DFT results

Ca2YMoO6 in P21/c / r2SCAN+U / mean spins with what they induce (Mo) 1 μB
Li4MgReO6 in C2 / DFT (r2SCAN) / mean spins with what they induce (Re) 1 μB
monoclinic TiMn2F8 in C2/m / r2SCAN+U / mean spins with what they induce (Mn) 5 μB
orthorhombic RuNiBi2O8 in Cmmm / DFT (r2SCAN) / mean spins with what they induce (Ni) 1.87 μB / mean spins with what they induce (Ru) 2.12 μB
tetragonal TaSnNiO6 in P4_2nm / r2SCAN+U / mean spins with what they induce (Ni) 1 μB
TiNiGa in P63/mmc / DFT (r2SCAN) / mean spins with what they induce (Ti) 0.53 μB
Na2Ru2O7 in C2/m / DFT (r2SCAN) / mean spins with what they induce (Ru) 1.3 μB
trigonal FeAg2Rb3F9 in P-3m1 / DFT (r2SCAN) / mean spins with what they induce (Fe) 3.98 μB